Simulation summary

Within r2SCAN meta-GGA, MnO3Zr (R3c) is found to have a unit cell volume (hexagonal axes, Z = 6) of 363.3 Å³.

AlGeTaO6 (Pbcn) was studied in r2SCAN meta-GGA, where its unit-cell volume (36 atoms) equals 353.5 Å³.

Bi2Hf (Pnnm) was studied in r²SCAN+rVV10, where its unit cell volume (Z = 8) equals 634.8 Å³ and its volume per atom equals 26.45 Å³.

Ca2CeThP4 (P2/m) was studied in r²SCAN+rVV10, where its unit-cell volume equals 199.8 Å³ and its number of formula units Z equals 1.

Within r²SCAN+SOC, Al3AuCaGe2La2 (Amm2) is found to have a volume of the conventional unit cell (Z = 2) of 406.3 Å³.

Within DFT-LDA, Cd2SSeTe2Zn2 (Pm) is found to have a unit-cell volume of 212.3 Å³ and a number of formula units Z of 1.

NbMnGe (P-62m) was studied in DFT-LDA, where its cell volume equals 123.5 Å³, its number of atoms in the cell equals 9 and its volume per atom equals 13.73 Å³.

CaS3Sn2 (I4/mmm) was studied in r2SCAN meta-GGA, where its unit cell volume (12 atoms) equals 291.0 Å³ and its volume per atom equals 24.25 Å³.